{"compound": "NiCl₆F₂", "space_group": "C2/m", "method": "r²SCAN+U+rVV10", "field gradient Vzz (Ni) [×10²¹ V/m²]": 3.57, "field gradient's asymmetry (Ni)": 0.10, "quadrupole coupling size (Ni) [MHz]": 14.0, "highest NQR line (Ni) [MHz]": 7.00, "field gradient Vzz (F) [×10²¹ V/m²]": 10.9, "field gradient's asymmetry (F)": 0.79}
{"compound": "AgAuZn₅", "space_group": "Imma", "method": "r²SCAN", "field gradient Vzz (Ag) [×10²¹ V/m²]": -4.04}